Simulation summary

Formula & Symmetry & System & Theory & Remark & Result \\
\hline
Ca5MnSe6 & C2/m & - & r²SCAN+rVV10 shifted to the HSE06 gap & - & static index of refraction (electronic only) 2.29; high-frequency relative permittivity 5.26; refractive index at a wavelength of 589 nm 2.40; birefringence in the long-wavelength limit 0.003; birefringence at a wavelength of 589 nm 0.004; Abbe number Vd 16 \\
La2RuRh3Si4 & P-4m2 & - & r²SCAN & - & 4d-projected electron count per Rh site in the occupied bands 8.3; occupied Rh 4d band centre relative to EF -3.37 eV; 3p-projected electron count per Si site in the occupied bands 2.7; occupied Si 3p band centre relative to EF -3.65 eV \\
intermetallic Sr3RhSn3 & C2/m, #12 & - & r²SCAN & - & elastic constant C44 28.3 GPa; elastic constant C55 25.3 GPa; elastic constant C66 15.5 GPa; elastic constant C15 0.0 GPa; elastic constant C25 5.0 GPa; elastic constant C35 -2.5 GPa \\
cesium uranium sulfide Cs2US4 & I4/mmm, #139 & substitutional vanadium impurity at the uranium site, 1 in every 5 substituted & M05 & doubtful & calculated largest energy gap near the Fermi level 1.437 eV; calculated energy separation between the highest filled and lowest empty states 1.437 eV \\
Sr4LaMn5O13 & Pm & - & HSE06 & - & high-frequency relative permittivity 4.97; n 2.23; double refraction 0.021; below-gap reflectance 0.145; electronic contribution to the polarizability 39.2 Å³ per formula unit \\
(001) Fe2GeO5 surface & P-1, #2 & - & r²SCAN & - & γ_surf 0.80 J/m² \\
Ca2Bi2Se5 & P-3m1 & Sn on Bi's site & r²SCAN+rVV10 with HSE06 band edges & - & charge-state transition level (0/1+) referenced to the VBM 0.49 eV; charge-state transition level (0/1+) under the CBM 0.95 eV; charge-state transition level (1−/0) referenced to the VBM 0.64 eV; charge-state transition level (1−/0) under the CBM 0.80 eV \\
L21 TaNi2Al & - & - & r²SCAN & - & atomic volume 13.1 Å^3/atom \\
Lu1.5Ho0.5Ge2O7 & P4_12_12, #92 & disordered solid solution & r²SCAN & - & E_f -2.83 eV/atom \\
BaCu2(PO4)2 & P-1, #2 & - & r²SCAN shifted to the HSE06 gap & - & static index of refraction (electronic only) 1.68; high-frequency relative permittivity 2.83; refractive index at a wavelength of 589 nm 1.71; birefringence in the long-wavelength limit 0.047; birefringence at a wavelength of 589 nm 0.055; Abbe number Vd 32 \\
intermetallic MnNi6Ir2 & P-1, #2 & - & r²SCAN & - & elastic constant C44 113 GPa; elastic constant C55 98.0 GPa; elastic constant C66 115 GPa; elastic constant C14 10.7 GPa; elastic constant C15 31.3 GPa; elastic constant C16 -17.5 GPa \\
K2U3N6 & C2/m & - & r²SCAN & - & electron effective mass in a direction tilted 9 degrees from the a axis 18 m_e \\